Crystal, Symmetry, Theory, Result
CaCuMg₆O₈, "P4/mmm, no. 123", r2SCAN+U, E above hull 102 meV/atom; Fermi-level density of states 0.04 per eV per atom; band value of the electronic specific heat coefficient 1.6 mJ/(mol K²); calculated density 3.94 g/cc
Y₂TiIr₄Ga₃, "P4̄m2, no. 115", r2SCAN meta-GGA, E above hull 73 meV/atom; E_coh 5.84 eV/atom; Fermi-level density of states 0.49 per eV per atom; band value of the electronic specific heat coefficient 11.7 mJ/(mol K²); calculated density 11.03 g/cc; spin-orbit-corrected formation energy per atom -0.833 eV/atom